DFT results

| compound | functional | remark | result |
|---|---|---|---|
| C2/m aluminum niobate (001) covered by Pnma molybdenum trioxide (100) | r²SCAN+rVV10 | - | interface separation energy 0.332 J/m2; minimum interfacial distance 2.21 Å; interfacial dipole -0.389 eV |
| R32 Ni3Se2(10-11) on F-43m LiZnP(110) | r²SCAN+rVV10 | this method failed a lab check: work of separation | interface separation energy 0.75 J/m2 |
| P4₂/n silver orthosilicate (110) covered by P4₂/mnm iridium oxide (101) | r²SCAN+rVV10 | this method failed a lab check: work of separation | interface separation energy 1.32 J/m2 |
| magnesium tungstate (1̄11)/platinum(001) interface | r²SCAN+rVV10 | this method failed a lab check: a work of adhesion's change between two substrates | work of interfacial separation per unit area 0.91 J/m2; min(W_sep, 2γ_metal) 0.91 J/m2; wetting angle θ 130 deg |
| P4/nmm Bi2OS2(001) on P-3m1 SnSe2(0001) | r²SCAN+rVV10 | - | interface separation energy 0.29 J/m2; minimum interfacial distance 3.56 Å; interfacial dipole -0.05 eV |
| Fm-3m KCl(110) on R-3m RbTmS2(10-14) | r²SCAN+rVV10 | - | interface separation energy 0.330 J/m2; minimum interfacial distance 2.89 Å; interfacial dipole -0.379 eV |
| Fm-3m Th(100) on Fd-3m C(100) | r²SCAN+rVV10 | this method failed a lab check: work of separation | interface separation energy 4.66 J/m2 |
| F4̄3m indium antimonide (111)A covered by P6₃/mmc tungsten disulfide (0001) | r²SCAN+rVV10 | - | interface separation energy 0.33 J/m2; minimum interfacial distance 3.33 Å |
| Fddd titanium disilicide (001) covered by P6₃/mmc lutetium(0001) | r²SCAN+rVV10 | - | interface separation energy 3.17 J/m2; minimum interfacial distance 2.65 Å; contact potential difference -0.0616 eV |
| Fm-3m Co(100) on Cmcm ScGe2(010) | r²SCAN+rVV10 | - | interface separation energy 3.70 J/m2; minimum interfacial distance 2.36 Å; contact potential difference -0.59 eV |
| P4/nmm BiOI(001) on Pnma Sb2Se3(100) | r²SCAN+rVV10 | - | interface separation energy 0.218 J/m2; minimum interfacial distance 3.75 Å; interfacial dipole 0.00758 eV |
| P6₃/mmc molybdenum diselenide (0001) covered by I4₁/a barium molybdate (001) | r²SCAN+rVV10 | - | interface separation energy 0.30 J/m2; minimum interfacial distance 3.09 Å; interfacial dipole -0.04 eV |